First-principles data

Rb4BiH (space group Cmcm) | DFT (r2SCAN) | r2SCAN gap without the coupling: 0.94 eV
YInTeS (space group R3m) | DFT (r2SCAN) | r2SCAN gap without the coupling: 1.04 eV
K4V2O7 (space group C2/m) | DFT (r2SCAN) | r2SCAN gap without the coupling: 3.87 eV
Cs3Rb2Br5 (space group C2/m) | DFT (r2SCAN) | r2SCAN gap without the coupling: 4.97 eV
LiHfCoSn (space group F-43m) | DFT (r2SCAN) | r2SCAN gap without the coupling: 1.21 eV